Compound & Space group & Functional & Result \\
\hline
full-Heusler HfRu2Sn & - & SCAN & volume of the conventional unit cell 257.3 Å³; number of formula units Z 4; volume per atom 16.08 Å³ \\
monoclinic Pb2GeSiO8 & C2/m & SevenNet-0+D3(BJ) (machine-learned potential) & unit-cell volume 272.3 Å³; number of atoms in the cell 24 \\
δ-zirconium dihydride & - & r²SCAN & conventional cell volume 110.5 Å³; number of formula units Z 4; volume per atom 9.210 Å³ \\
Ga2O3 & R-3 & PBEsol & unit cell volume (hexagonal axes) 305.2 Å³; number of atoms in the cell 30; volume per atom 10.17 Å³ \\
Ga5InN6 & P2/m & WC & unit cell volume (Z = 1) 120.9 Å³ \\
hexagonal Zr3C & P6_322 & PBEsol & volume of the conventional unit cell 148.0 Å³; number of formula units Z 2; volume per atom 18.50 Å³ \\
K3InP2 & Ibam & HSE06 & volume of the conventional unit cell 760.6 Å³; number of atoms in the cell 24 \\
stannite copper zinc silicon sulfide & - & PET-OMAD-S (machine-learned potential) & volume of the conventional unit cell (16 atoms) 280.6 Å³ \\
NbSiO4 & Amm2 & r²SCAN & cell volume V (24 atoms) 277.2 Å³ \\
CsScPt3 & P-3m1 & r2SCAN+rVV10 & conventional cell volume 312.8 Å³; number of atoms in the cell 10 \\
calomel (mercury(I) chloride) & - & PET-OMATPES (a learned potential that was trained on r2SCAN), at its own relaxed structure and not DFT's & cell volume 226.1 Å³; number of atoms in the cell 8; volume per atom 28.26 Å³ \\
orthorhombic Ga2AlP3 & C222 & r²SCAN & volume of the unit cell (24 atoms) 488.0 Å³ \\
orthorhombic Ti3Mo & Amm2 & PBEsol & unit cell volume (Z = 2) 129.0 Å³ \\
orthorhombic rhodium silicide & Pnma & r²SCAN & unit-cell volume (8 atoms) 109.3 Å³ \\
monoclinic Mg2ZrS3O & Cm & vdW-DF-cx & unit cell volume 284.3 Å³; number of atoms in the cell 14 \\
K4IrO5 & I4 & r²SCAN & volume of the conventional unit cell (20 atoms) 347.8 Å³ \\